## orthorhombic Au4In3Ga4 [Immm]
r2SCAN results
Fermi-level density of states: 0.34 per eV per atom

## Ti6FeSn2 [P-62m]
r2SCAN results
Fermi-level density of states: 0.60 per eV per atom

## Zr2MoGa2 [P4/mbm]
r2SCAN results
Fermi-level density of states: 0.57 per eV per atom

## orthorhombic Cr2Ni6Ir [Fmmm]
r2SCAN results
Fermi-level density of states: 1.26 per eV per atom